Computed values

Formula; Symmetry; Case; Theory; Remark; Result
AgAlP2S6; Fdd2; interstitial H, in the growth that favours it most; r²SCAN with HSE06 band edges; -; formation energy for EF in the middle of the band gap 1.56 eV
AlInAu2Th; Pnma, no. 62; (001)-oriented surface; RPBE; relaxed again to an a axis 6% shorter than its try's; E_ads(N) from RPBE -1.59 eV
In3Pd2Co4Sc3; P-3m1, no. 164; -; r²SCAN; -; formation energy -0.45 eV atom⁻¹
CsSbN2; Fd-3m, no. 227; -; TASK; -; "strong-absorption edge at α = 10 × 10⁴ cm⁻¹ 2.831 eV; reflectance (589 nm) 15.41 %; index of refraction n for 589 nm light 2.273; extinction coefficient k at 589 nm 0.188; index of refraction n for 193 nm light 1.879; extinction coefficient k at 193 nm 0.446"
Pt12Ni3Fe; P4/mmm, no. 123; -; r²SCAN; -; "Fermi-level DOS projected onto Fe 3d orbitals (per eV per Fe atom) 0.50; Fermi-level DOS projected onto Ni 3d orbitals (per eV per Ni atom) 2.02; Fermi-level DOS projected onto Pt 5d orbitals (per eV per Pt atom) 1.00"
Os2Re2MoTi11B16; Pmm2, no. 25; -; r²SCAN; -; bulk modulus B 269 GPa
YRh2Sb; P21/m; -; r²SCAN; -; "real part of the dielectric function at 633 nm 3.4; imaginary part of the dielectric function at 633 nm 16"
Pb5SSe3Te; I4mm; -2.25% uniaxial strain along [001], other dimensions held; GGA-PBEsol; without LO-TO splitting; highest Γ-point phonon frequency 198 1/cm